{"compound": "Ba3VAsO8", "space_group": "R-3m", "system": "statistically disordered mixed crystal", "method": "HSE", "calculated band gap with spin-orbit coupling [eV]": 5.56}